DFT results

KSrNbSbO6 in F-43m; DFT-PBEsol; unit-cell volume (40 atoms) 545.3 Å³; volume per atom 13.63 Å³
Mn3Co4Ga in I4_1/amd; DFT-PBEsol; unit-cell volume (32 atoms) 355.4 Å³
NiAs-type LaI; DFT-PBEsol; unit-cell volume 125.2 Å³; number of formula units Z 2
Al4SbBi3 in P-43m; rSCAN; unit-cell volume (8 atoms) 252.4 Å³
GaPON2 in Cc; DFT-HSE06; unit-cell volume (20 atoms) 252.8 Å³
PbW4O12 in Im-3m; DFT-r2SCAN; unit-cell volume 456.3 Å³; number of formula units Z 2
BiVO4 in P2/m; DFT-PBEsol; unit-cell volume (Z = 1) 76.15 Å³
Nb3TiSe8 in C2/m; SevenNet-l3i5 (machine-learned potential); unit-cell volume (24 atoms) 538.8 Å³
Ru2Ni in P-3m1; PET-OMat-S (machine-learned potential); unit-cell volume (3 atoms) 39.00 Å³
TaAs in P6_3/mmc; DFT-PBEsol; unit-cell volume (4 atoms) 68.59 Å³; volume per atom 17.15 Å³
ZnScAlSe2Te2 in C2; DFT-r2SCAN; unit-cell volume 416.0 Å³; number of atoms in the cell 14
beta-MoSi2 in P6_222; revPBE; unit-cell volume (9 atoms) 122.9 Å³; volume per atom 13.65 Å³
Cd2SeTe in P3m1; bond-order (force field); unit-cell volume 122.7 Å³; number of formula units Z 1
Pt4Ni3PdAu4Al4 in I4mm; DFT-PBEsol; unit-cell volume 453.0 Å³; number of formula units Z 2; volume per atom 14.16 Å³
alpha-Mg2SiO4; SevenNet-0 (machine-learned potential); unit-cell volume (Z = 4) 300.0 Å³
Dy3GaO6 in Cmc21; DFT-r2SCAN; unit-cell volume (40 atoms) 527.2 Å³